| compound | symmetry | system | theory | remark | result |
|---|---|---|---|---|---|
| β-As$_2$Te$_3$ | - | - | vdW-DF-cx | - | net magnetization 0.0 Bohr magnetons per atom |
| Cu$_2$ZnSiS$_4$ | Pc, No. 7 | n-type carriers | r2SCAN+SOC | - | Seebeck coefficient α for a doping density of 1e+18/cm³ at 300 K -314 μV/K; Seebeck coefficient α for a doping density of 1e+19/cm³ at 300 K -140 μV/K; Seebeck coefficient α for a doping density of 1e+20/cm³ at 300 K -94 μV/K; Seebeck coefficient α for a doping density of 1e+21/cm³ at 300 K -47 μV/K |
| HgMoO4 | C2/c | - | HSE06 | doubtful: it includes the strain energy of another functional's geometry | ΔE$_f$ -1.4 eV atom⁻¹ |
| HfWSi | Fmmm, No. 69 | - | HSE06 | - | cell volume per atom 16 Å^3/atom |
| HgSiSe | P2$_1$/m, No. 11 | - | r2SCAN | - | power reflection coefficient at 589 nm 62.79 %; refractive index at 193 nm 1.094; extinction coefficient k at 193 nm 1.575 |
| La$_2$Mg$_4$PdPt | Amm2, No. 38 | - | r2SCAN | - | PDOS(E$_F$) of lanthanum 5d orbitals per eV per atom of La 1.03; PDOS(E$_F$) of lanthanum 4f orbitals per eV per atom of La 0.11; PDOS(E$_F$) of palladium 4d orbitals per eV per atom of Pd 0.098; PDOS(E$_F$) of platinum 5d orbitals per eV per atom of Pt 0.13 |
| amorphous Ge40As22Se38 | - | - | r2SCAN+rVV10 | a learned potential made the glass; this method failed its lab check; its conductivities tend to be low | κ$_{AF}$(600 K) 0.204 W/m·K |
| ScPd5In4 | P4/mmm | - | r2SCAN | - | DOS at E$_F$ 0.37 per eV per atom |
| MgTe | F-43m, No. 216 | - | r2SCAN with the gap of HSE06, with independent particles | - | extinction coefficient k of the film at 365 nm 0.02; index of refraction of the film at 365 nm 2.76 |
| antiperovskite Ca3AuN | - | - | r2SCAN | - | shear elastic modulus 32 GPa; Young's modulus of elasticity 82 GPa |
| CaCd$_2$As$_2$ | P-3m1, No. 164 | 300 K | r2SCAN | - | lattice thermal conductivity κ$_L$ 2.4 W/m·K; lattice contribution to thermal conductivity in the isotopically pure limit 2.4 W/m·K; phonon thermal conductivity κ$_{ph}$ in grains of size 100 nm 1.5 W/m·K; phonon thermal diffusivity D$_{ph}$ 1.4 mm²/s; volumetric specific heat at constant volume 1.65 MJ/(m³ K); anharmonic phonon linewidth as a percentage of phonon frequency (weighted by heat capacity) 3.8 |
| Ca$_2$MnGaO$_5$ | Pnma, No. 62 | - | r2SCAN+U | - | ΔE$_f$ -2.7 eV atom⁻¹ |